AuRb2Br4 (space group No. 123) by r²SCAN → unit cell volume 264.6 Å³, number of formula units Z 1, volume per atom 37.80 Å³
ZnCuLiGeS4 (space group No. 82) by HSE → conventional cell volume (Z = 2) 309.4 Å³
CuCd3AlTe5 (space group C2221) by r2SCAN+rVV10 → volume of the conventional unit cell 1255 Å³, number of atoms in the cell 40, volume per atom 31.37 Å³
SnGeSi6 (space group P-42m) by PET-OMat-S (machine-learned potential) → unit cell volume (8 atoms) 179.7 Å³, volume per atom 22.46 Å³